DFT results

Q: What does r²SCAN give for LaPdAuGe2 in I-4m2?
A: The elastic stiffness C11 is 167 GPa, the elastic stiffness C12 is 57.8 GPa, the elastic stiffness C13 is 89.9 GPa, the elastic stiffness C33 is 165 GPa, the elastic stiffness C44 is 51.5 GPa and the elastic stiffness C66 is 30.4 GPa.